Simulation summary

DFT-PBEsol predicts that Zr2Co in I4/mcm has a total magnetic moment of 0.00 μB per formula unit.
DFT-r2SCAN predicts that Pb<sub>3</sub>InSrCs<sub>3</sub> in Cmc2<sub>1</sub> has a total magnetic moment of 0.00 μB per formula unit.
DFT-PBEsol gives NiCo in Pmma a total magnetic moment of 2.36 μB per formula unit.
DFT-PBE gives FeLaSe<sub>3</sub> in R3m a total magnetic moment of 0.00 μB per formula unit.
DFT-r2SCAN predicts that SnRaAg<sub>2</sub>S<sub>4</sub> in I-42m has a total magnetic moment of 0.00 μB per formula unit.
r²SCAN+rVV10 predicts that Pd<sub>3</sub>RhSb<sub>8</sub> in P2/m has a total magnetic moment of 0.00 μB per formula unit.
DFT-r2SCAN predicts that LuGdEuO<sub>4</sub> in Pmc2<sub>1</sub> has a total magnetic moment of 0.00 μB per formula unit.
r²SCAN+U predicts that NaCd2MoF8 in Cmmm has a total magnetic moment of 3.0 μB per formula unit.
DFT-r2SCAN predicts that Ba<sub>2</sub>LiNaF<sub>6</sub> in R-3 has a total magnetic moment of 0.00 μB per formula unit.
DFT-r2SCAN predicts that Mg<sub>8</sub>Sc<sub>24</sub>B<sub>32</sub>F<sub>3</sub> in P3m1 (remark: the magnetic order is undecided) has a total magnetic moment of 3.05 μB per formula unit.
DFT-PBE gives Mo<sub>5</sub>VK<sub>2</sub>S<sub>6</sub> in Pm a total magnetic moment of 0.00 μB per formula unit.
DFT (LDA) gives Pt<sub>2</sub>Re<sub>2</sub>Se<sub>5</sub>Te<sub>3</sub> in P3m1 (remark: another spin order may be lower) a total magnetic moment of 2.02 μB per formula unit.
r²SCANh gives Ag2HgGeTeS3 in Cm a total magnetic moment of 0.00 μB per formula unit.
r²SCAN+U predicts that AlFe<sub>3</sub>O<sub>6</sub> in Pna2<sub>1</sub> has a total magnetic moment of 5.0 μB per formula unit.
DFT-r2SCAN predicts that Al<sub>2</sub>Cu<sub>3</sub>Sc in P-3m1 has a total magnetic moment of 0.00 μB per formula unit.
BEEF-vdW predicts that Fe<sub>7</sub>Mn in I4/mmm has a total magnetic moment of 15.96 μB per formula unit.